First-principles data

a-La₂Si₂O₇, silicon-site platinum (PtSi), averaged over sites
functional: HSE06
remark: this method missed its lab check; a learned potential made the glass
vertical level above valence band (charge -1 to -2): 3.86 eV
vertical level below conduction band (charge -1 to -2): 1.98 eV
vertical level above valence band (charge -2 to -1): 1.21 eV
vertical level below conduction band (charge -2 to -1): 4.63 eV
vertical level above valence band (charge -3 to -2): 1.91 eV
vertical level below conduction band (charge -3 to -2): 3.92 eV

a-HfSiO₄, silicon-site germanium (GeSi), averaged over sites
functional: HSE06
remark: this method missed its lab check; a learned potential made the glass; often inside a band
vertical level above valence band (charge -1 to -2): 5.71 eV
vertical level below conduction band (charge -1 to -2): 0.23 eV

amorphous LaAlO3, interstitial F, mean over sites
functional: HSE06
remark: this method missed its lab check; a learned potential made the glass; only 2 of 6 sites gave a value
vertical level above valence band (charge 0 to -1): 3.11 eV
vertical level below conduction band (charge 0 to -1): 2.24 eV

a-SiO₂, silicon-site tantalum (TaSi), averaged over sites
functional: HSE06
remark: this method missed its lab check; a learned potential made the glass; HSE06 spreads holes too much in silica
vertical level above valence band (charge +1 to 0): 6.28 eV
vertical level below conduction band (charge +1 to 0): 1.21 eV
vertical level above valence band (charge 0 to +1): 3.00 eV
vertical level below conduction band (charge 0 to +1): 4.49 eV
vertical level above valence band (charge -1 to 0): 3.17 eV
vertical level below conduction band (charge -1 to 0): 4.32 eV

a-Al₂HfO₅, hafnium-site magnesium (MgHf), averaged over sites
functional: HSE06
remark: this method missed its lab check; a learned potential made the glass
vertical level above valence band (charge -1 to -2): 3.56 eV
vertical level below conduction band (charge -1 to -2): 2.21 eV

a-Al₂SiO₅, oxygen monovacancy (VO), averaged over sites
functional: HSE06
remark: this method missed its lab check; a learned potential made the glass; HSE06 spreads holes too much in silica
vertical level above valence band (charge +1 to +2): 0.95 eV
vertical level below conduction band (charge +1 to +2): 4.79 eV
vertical level above valence band (charge +1 to 0): 5.37 eV
vertical level below conduction band (charge +1 to 0): 0.37 eV
vertical level above valence band (charge -1 to 0): 3.03 eV
vertical level below conduction band (charge -1 to 0): 2.71 eV

a-WO₃, silver interstitial (Agᵢ), averaged over sites
functional: HSE06
remark: this method missed its lab check; a learned potential made the glass; often inside a band
vertical level above valence band (charge +1 to +2): -0.17 eV
vertical level below conduction band (charge +1 to +2): 3.91 eV

a-ZrO₂, oxygen-site nitrogen (NO), averaged over sites
functional: HSE06
remark: this method missed its lab check; a learned potential made the glass
vertical level above valence band (charge 0 to +1): 0.24 eV
vertical level below conduction band (charge 0 to +1): 5.01 eV
vertical level above valence band (charge 0 to -1): 3.22 eV
vertical level below conduction band (charge 0 to -1): 1.99 eV
vertical level above valence band (charge -1 to 0): 0.81 eV
vertical level below conduction band (charge -1 to 0): 4.40 eV